We ran r²SCAN+rVV10 on Tl2Sc2US6 in C2/m and found that its E<sub>hull</sub> is 31 meV per atom, its cohesive energy of the solid is 5.05 eV/atom, its density is 5.42 g/cc and its heat of formation with spin-orbit effects included is -1.601 eV/atom.

When KAg<sub>2</sub>(SeO<sub>3</sub>)<sub>2</sub> in P-1 is calculated with r²SCAN, the E<sub>hull</sub> is 64 meV per atom, the cohesive energy of the solid is 3.44 eV/atom and the density is 4.82 g/cc.

We ran r²SCAN+rVV10 on RbBaTaS<sub>4</sub> in Pnma and found that its E<sub>hull</sub> is 0.0 meV per atom, its cohesive energy of the solid is 5.12 eV/atom, its density is 4.33 g/cc and its heat of formation with spin-orbit effects included is -1.733 eV/atom.

When Bi<sub>2</sub>FeO(SeO<sub>3</sub>)<sub>2</sub>Cl<sub>3</sub> in P2<sub>1</sub>/m is calculated with r²SCAN+U+rVV10, the E<sub>hull</sub> is 0.0 meV per atom, the density is 5.66 g/cc and the heat of formation with spin-orbit effects included is -1.173 eV/atom.

When Cu<sub>2</sub>FeF<sub>9</sub> in P-3m1 is calculated with r²SCAN+U, the E<sub>hull</sub> is 26 meV per atom and the density is 3.67 g/cc.

We ran r²SCAN+U on CsMo<sub>3</sub>O<sub>8</sub> in P-3m1 and found that its E<sub>hull</sub> is 0.0 meV per atom and its density is 3.83 g/cc.

When Co<sub>2</sub>FeO<sub>4</sub> in Imma is calculated with r²SCAN+U, the E<sub>hull</sub> is 29 meV per atom and the density is 5.57 g/cc.

We ran r²SCAN+rVV10 on Cs4RbKSb2 in P-6m2 and found that its E<sub>hull</sub> is 17 meV per atom, its cohesive energy of the solid is 1.87 eV/atom, its density is 3.71 g/cc and its heat of formation with spin-orbit effects included is -0.565 eV/atom.

When C<sub>20</sub>H<sub>36</sub>I<sub>2</sub>N<sub>4</sub>NiO<sub>2</sub> in P-1 is calculated with r²SCAN+rVV10, the E<sub>hull</sub> is 157 meV per atom, the cohesive energy of the solid is 4.34 eV/atom, the density is 1.86 g/cc and the heat of formation with spin-orbit effects included is -0.169 eV/atom.

When C17H13N3O in P-1 is calculated with r²SCAN+rVV10, the E<sub>hull</sub> is 275 meV per atom, the cohesive energy of the solid is 5.22 eV/atom and the density is 1.39 g/cc.

We ran r²SCAN+U on Sr<sub>3</sub>LaMn<sub>2</sub>W<sub>2</sub>O<sub>12</sub> in P2<sub>1</sub> and found that its E<sub>hull</sub> is 18 meV per atom and its density is 6.80 g/cc.

When K2HoNpO6 in Fm-3m is calculated with r²SCAN (remark: 4f levels left out), the E<sub>hull</sub> is 10 meV per atom and the density is 6.25 g/cc.

We ran r²SCAN+rVV10 on BeIn<sub>2</sub>I<sub>4</sub> in P2<sub>1</sub> and found that its E<sub>hull</sub> is 12 meV per atom, its cohesive energy of the solid is 2.71 eV/atom, its density is 4.90 g/cc and its heat of formation with spin-orbit effects included is -0.546 eV/atom.

We ran r²SCAN on KCa<sub>2</sub>NpO<sub>6</sub> in R3 and found that its E<sub>hull</sub> is 72 meV per atom, its cohesive energy of the solid is 5.52 eV/atom, its density is 4.74 g/cc and its heat of formation with spin-orbit effects included is -2.918 eV/atom.

When Sr<sub>2</sub>Fe<sub>3</sub>Sb(PO<sub>4</sub>)<sub>6</sub> in R3 is calculated with r²SCAN+U, the E<sub>hull</sub> is 0.0 meV per atom, the density is 3.75 g/cc and the heat of formation with spin-orbit effects included is -2.453 eV/atom.

When Mg5CoO6 in C2/m is calculated with r²SCAN+U, the E<sub>hull</sub> is 2 meV per atom and the density is 4.09 g/cc.